Reported measurements

formula	Sommerfeld coefficient (experimental) [mJ/(mol K²)]
LaRh2	6.39
Th (cubic)	4.6
CeCu2Si2 (sample with Tc 0.64 K)	1270
LaMg3	3.7
MnSi (from C/T extrapolated to 0 K)	36
Li2Pt3B (normal state in magnetic field)	9.6
VB2	4.74
UGe3	20.4